Compound  Space group  System  Theory  Result  measured
UNBr  P4/nmm, #129  -  r2SCAN+rVV10  density 9.21 g/cm³; energy above competing phases -108 meV/atom; cohesive energy 5.93 eV/atom  -
MgRhB  P-62m  -  PBE  density 6.30 g/cm³; energy above competing phases 113 meV/atom; cohesive energy 4.82 eV/atom; states at Fermi level 0.32 per eV per atom  -
FeCrVO7  P1, #1  -  r2SCAN+U  density 3.33 g/cm³; energy above competing phases 19 meV/atom  -
Ba2MnCd2As2O2  I4/mmm, #139  -  r2SCAN  density 6.46 g/cm³; cohesive energy 3.83 eV/atom  -
MoSi2-type Zr2Pd  -  -  PBE  density 7.91 g/cm³; cohesive energy 5.86 eV/atom; states at Fermi level 0.70 per eV per atom  Zr2Pd (amorphous): density = 7.84 g/cm³ (melt-spun metallic glass, nominal composition)
HgZnS2  I-42d, #122  -  r2SCAN+rVV10  density 6.18 g/cm³; energy above competing phases 25 meV/atom; cohesive energy 2.71 eV/atom  -
forsterite (Mg2SiO4)  -  no spin  r2SCAN+U  density 3.23 g/cm³  Mg2SiO4 (forsterite, Pnma): density = 3.22 g/cm³ (theoretical density)
Mn2IBrCl2  R3m  -  r2SCAN+U+rVV10  density 4.04 g/cm³; energy above competing phases 35 meV/atom  -